Simulation summary

## InGaAl2N4 in C2/m
PET-OMat-S (machine-learned potential) results
cell volume V (16 atoms): 158.8 Å³

## VN in P6_3/mmc
RPBE results
cell volume (4 atoms): 35.67 Å³

## K3YF7 in Cm
r2SCAN results
volume of the conventional unit cell (22 atoms): 397.8 Å³

## Ga6AuAg2Ni3Pd3 in R3
PET-OMat-S (machine-learned potential) results
unit cell volume (hexagonal axes, 45 atoms): 722.2 Å³
volume per atom: 16.05 Å³

## ZnGdCsTe3 in Cmcm
PBEsol results
conventional cell volume: 848.4 Å³
number of atoms in the cell: 24

## Ti5C2N3 in I4/mmm
PET-MAD-S 1.6 (machine-learned potential) results
unit cell volume (20 atoms): 196.4 Å³
volume per atom: 9.821 Å³

## Sc7CCl12 in R3
r2SCAN results
unit cell volume (hexagonal axes, Z = 3): 1294 Å³

## Ti3Cs4Cl10 in Cmce
r²SCAN+U results
volume of the conventional unit cell (Z = 4): 2109 Å³

## U5O13 in Pbcm
r²SCAN+U results
unit-cell volume: 1120 Å³
number of formula units Z: 4

## GaNi2Hf2Sb in I-42d
HSE06 results
cell volume V: 424.1 Å³
number of formula units Z: 4

## O3-NiO2
r²SCAN+U results
volume of the unit cell (hexagonal axes): 92.43 Å³
number of formula units Z: 3
volume per atom: 10.27 Å³

## SnCSi22 in Amm2
PET-MAD-S 1.6 (machine-learned potential) results
volume of the unit cell (48 atoms): 941.2 Å³
volume per atom: 19.61 Å³